Calculated properties

[r²SCAN] Pd4Ag3Bi (I4/mmm, no. 139): n(Bi 6p) per atom summed over filled states = 3.2, centre of gravity of the occupied Bi 6p states with respect to the Fermi energy = -4.24 eV
[r²SCAN] YMgAu2Ga2 (P-3m1, no. 164): n(Y 4d) per atom summed over filled states = 2.1, centre of gravity of the occupied Y 4d states with respect to the Fermi energy = -2.58 eV, n(Au 5d) per atom summed over filled states = 9.6, centre of gravity of the occupied Au 5d states with respect to the Fermi energy = -5.31 eV, n(Ga 4s) per atom summed over filled states = 1.4, centre of gravity of the occupied Ga 4s states with respect to the Fermi energy = -6.79 eV